Computed values

Formula & Space group & System & Functional & Remark & Result \\
\hline
orthorhombic O$_5$SiW & Pna2$_1$ & - & HSE06 & - & calculated direct band gap 3.36 eV \\
rhombohedral Ca$_3$IrO$_6$ & R$\bar{3}$ & - & r²SCAN & - & phonon contribution to the Helmholtz free energy (T = 50 K) 63 meV per atom; phonon contribution to the Helmholtz free energy (T = 100 K) 62 meV per atom; phonon contribution to the Helmholtz free energy (T = 200 K) 54 meV per atom; phonon contribution to the Helmholtz free energy (T = 298 K) 38 meV per atom; phonon contribution to the Helmholtz free energy (T = 600 K) -48 meV per atom; phonon contribution to the Helmholtz free energy (T = 1000 K) -218 meV per atom \\
V4SiC2S & P-6m2 & - & r²SCAN & - & plasma frequency 3.85 eV; root mean square (RMS) electron velocity on the Fermi surface 3.35 ×10⁵ m/s; resistivity–mean free path product (ρλ) 12.2 ×10⁻¹⁶ Ω m²; min. plasma freq. 3.55 eV; ω$_p$,max 3.98 eV; resistivity–mean free path product along the best axis 11.0 ×10⁻¹⁶ Ω m² \\
wurtzite-stannite Cu$_2$Se$_4$SiZn & - & - & r2SCAN+SOC & The undoped crystal's own electrons and holes change the coefficient by 10 μV/K or more up to 10¹⁸ per cm³ at 900 K, and the second set's often at heavier doping and lower temperature too. Those values hang on the gap, and on giving electrons and holes the same relaxation time. r2SCAN usually makes a gap too narrow. HSE06 gives these bands a gap of 1.64 eV & intrinsic Seebeck coefficient at 600 K -543 μV K⁻¹; intrinsic Seebeck coefficient at 900 K -384 μV K⁻¹ \\
tetragonal AlGaSe$_2$ & I4/mcm & - & r²SCAN & - & ΔE$_f$ -0.7 eV atom⁻¹ \\
tetragonal In$_2$NNi$_6$ & P4/mmm & - & r²SCAN & - & real part of the dielectric constant at a wavelength of 633 nm -0.44; imaginary part of the dielectric function at 633 nm 14 \\
amorphous Al$_{0.46}$Ba$_{0.2}$Mg$_{0.19}$Si$_{0.15}$O$_x$N$_y$ (N/(N+O) = 0.16) & - & - & r2SCAN+rVV10 & a learned potential made the glass & Cahill-Pohl lower limit to the thermal conductivity at 300 K 1.1 W/mK; Cahill-Pohl minimum thermal conductivity at high temperature 1.2 W/mK; longitudinal sound speed c$_L$ 5.98 km s⁻¹; transverse sound velocity 3.29 km s⁻¹ \\
rhombohedral CdGaSbSe & R3m & carbon substitutional on antimony (C$_{Sb}$), at the chemical potential limit most favorable to the defect & r2SCAN+rVV10 with HSE06 band edges & - & E$_f$(q = 0, E$_F$ = E$_{VBM}$) 2.82 eV; E$_f$(q = -1, E$_F$ = E$_{VBM}$) 2.85 eV \\
CaZnSn & P63/mmc & - & r2SCAN+SOC & The undoped crystal's own electrons and holes change the coefficient by 10 μV/K or more up to 10²⁰ per cm³ at 300 K, up to 10²⁰ at 600 K and up to 10²⁰ at 900 K, and the second set's often at heavier doping and lower temperature too. Those values, of which some even have their sign reversed, hang on the overlap, and on giving electrons and holes the same relaxation time. r2SCAN can close a real gap. HSE06 gives these bands no gap & ratio of electrical conductivity to relaxation time at 300 K without doping 47 ×10¹⁸ per Ω m s; ratio of electrical conductivity to relaxation time at 600 K without doping 49 ×10¹⁸ per Ω m s; ratio of electrical conductivity to relaxation time at 900 K without doping 53 ×10¹⁸ per Ω m s \\
trigonal AlAsSSi & P3m1 & biaxially strained by +1% in the (0001) plane & RS-DDH & - & calculated smallest valence-to-conduction band gap at the same k-point 2.591 eV; optical transition energy (median) 5.611 eV \\
tetragonal OSeTh & P4/nmm & mobile holes (h⁺) & r2SCAN+SOC & The undoped crystal's own electrons and holes change the coefficient by 10 μV/K or more up to 10¹⁸ per cm³ at 900 K, and the second set's often at heavier doping and lower temperature too. Those values hang on the gap, and on giving electrons and holes the same relaxation time. r2SCAN usually makes a gap too narrow. HSE06 gives these bands a gap of 1.36 eV & Seebeck coefficient α for a doping density of 1e+18/cm³ at 600 K 528 μV K⁻¹; Seebeck coefficient α for a doping density of 1e+19/cm³ at 600 K 335 μV K⁻¹; Seebeck coefficient α for a doping density of 1e+20/cm³ at 600 K 173 μV K⁻¹; Seebeck coefficient α for a doping density of 1e+21/cm³ at 600 K 57 μV K⁻¹ \\
junction between AlAs and Al$_{0.3125}$Ga$_{0.6875}$As$_{0.875}$Sb$_{0.125}$ grown on AlAs$_{0.9375}$P$_{0.0625}$(001) & - & - & HSE06+SOC & - & conduction-band edge of Al$_{0.3125}$Ga$_{0.6875}$As$_{0.875}$Sb$_{0.125}$ above that of AlAs 0.152 eV; valence-band edge of AlAs above that of Al$_{0.3125}$Ga$_{0.6875}$As$_{0.875}$Sb$_{0.125}$ -0.649 eV; calculated band gap of AlAs 1.974 eV; calculated band gap of Al$_{0.3125}$Ga$_{0.6875}$As$_{0.875}$Sb$_{0.125}$ 1.478 eV \\
cubic spinel CdCr$_2$O$_4$ & - & - & r²SCAN & - & bulk modulus B$_0$ 186 GPa \\
monoclinic CuGaMnSe$_3$ & Cm & - & r²SCAN & - & bulk modulus B$_0$ 62 GPa \\
Ca5Mg2 & R-3m & - & r²SCAN & - & bare conduction-electron plasma energy E$_p$ 3.43 eV; minimum unscreened plasma energy over polarizations 3.23 eV; energy of the lowest plasmon mode 9.12 eV; Q$_{LSP}$ (−ε′/ε″) at 633 nm 1.8; percentage of solar radiation absorbed by an opaque slab 25 %; visible light transmittance of a 10 nm film 58 % \\
trigonal HfMn$_8$Ti$_3$ & P3m1 & - & r²SCAN & - & Hf 5d orbital occupancy per atom 3.3; band center ε_5d − E$_F$ of occupied Hf states -1.98 eV; Ti 3d orbital occupancy per atom 2.9; band center ε_3d − E$_F$ of occupied Ti states -1.41 eV; Mn 3d orbital occupancy per atom 5.7; band center ε_3d − E$_F$ of occupied Mn states -2.72 eV \\